Computed values

When hexagonal Ba₂Rh₁₂Sb₇ in P-6 is calculated with r2SCAN, harmonic, at constant volume, the r²SCAN-calculated harmonic lattice heat capacity C_v at 298 K is 502 J/(mol K). We ran PBEsol+DMFT on a (11-20)-oriented surface of hexagonal TiVMo₂N₄ in P-6m2 (4.2 Å film) and found that its γ is 16.872 mJ/(mol K²). We ran DFT-r2SCAN on Ti3Ru4Zn in R-3m and found that its distance to the convex hull is 4 meV/atom, its atomization energy per atom is 5.74 eV per atom, its electronic density of states at the Fermi level N(E_F) is 0.59 per eV per atom, its band value of the electronic specific heat coefficient is 11.12 mJ/(mol K²) and its mass density is 9.04 g/cm³. When tetragonal BaFe₂As₂ (Ba-122) in I4/mmm is calculated with DFT-r2SCAN, the distance to the convex hull is 0.0 meV/atom, the atomization energy per atom is 4.11 eV per atom, the electronic density of states at the Fermi level N(E_F) is 0.09 per eV per atom, the band value of the electronic specific heat coefficient is 1.00 mJ/(mol K²) and the mass density is 6.15 g/cm³. Experiment gives BaFe2As2 (I4/mmm) a Sommerfeld coefficient of 5.1 mJ/(mol K²). When tetragonal Ni₉Pd₂Pt in P4/mmm is calculated with DFT-r2SCAN, the distance to the convex hull is 28 meV/atom, the atomization energy per atom is 4.65 eV per atom, the electronic density of states at the Fermi level N(E_F) is 1.25 per eV per atom, the band value of the electronic specific heat coefficient is 35.3 mJ/(mol K²), the mass density is 10.98 g/cm³ and the ΔE_f with SOC is -0.006 eV per atom. We ran harmonic phonons (r2SCAN, with PBEsol's Born charges) on GdInO3 in P63cm and found that its ω_upper/ω_lower of the lowest phonon gap (r2SCAN, 1 if none) is 1.06, its ZPVE (r²SCAN) is 56.9 meV/atom, its phonon entropy at 298 K calculated with r2SCAN is 111.5 J/(mol K) and its r²SCAN-calculated harmonic lattice heat capacity C_v at 298 K is 101.5 J/(mol K). When rhombohedral La₂Co₁₇ in R-3m is calculated with PBEsol, harmonic, at constant volume, the PBEsol harmonic phonon heat capacity C_V at 298 K is 441 J/(mol K). We ran r2SCAN+rVV10 on BaMg2Se3 in Immm and found that its phonon contribution to the entropy (T = 50 K) is 31.2 J/(mol K), its phonon contribution to the entropy (T = 100 K) is 85.8 J/(mol K), its phonon contribution to the entropy (T = 200 K) is 168.6 J/(mol K), its phonon contribution to the entropy (T = 298 K) is 223.8 J/(mol K), its phonon contribution to the entropy (T = 600 K) is 325.8 J/(mol K) and its phonon contribution to the entropy (T = 1000 K) is 401.4 J/(mol K).